According to r²SCAN, N9Ti12Zn8 in P-3, trigonal has a bulk elastic modulus of 152 GPa.
According to r²SCAN, MnPt3 in I4/mmm, tetragonal has a bulk elastic modulus of 219 GPa.
At the r2SCAN+rVV10 level, Ba2ZnP2 in Cmc21 shows a bulk elastic modulus of 40 GPa.
Experiment gives O2Te (tetragonal, P41212) a bulk modulus of 46.75 GPa (298 K, isothermal, Hill average from single-crystal constants, ultrasonic pulse). At the r²SCAN level, gamma-O2Te shows a bulk elastic modulus of 28 GPa.